Computed values

| compound | symmetry | method | result |
|---|---|---|---|
| S8Ta3W | Imm2 | LDA | cell volume 414.5 Å³; number of atoms in the cell 24; volume per atom 17.27 Å³ |
| CInSc2 | R-3m | r2SCAN | unit cell volume (hexagonal axes) 222.4 Å³; number of atoms in the cell 12; volume per atom 18.53 Å³ |
| Hf2S2Se2Te2Zr | C2/m | SCAN+rVV10 | unit cell volume (Z = 2) 482.2 Å³; volume per atom 26.79 Å³ |
| Ca4GaRh | C2/c | r2SCAN | conventional cell volume 687.6 Å³; number of formula units Z 4 |